hybrid DFT (HSE06) gives monoclinic Fr₂Ga₂Bi₂O in C2/m, #12 a mean distance from the Bi site to its 3 nearest neighbours of 2.844 Å.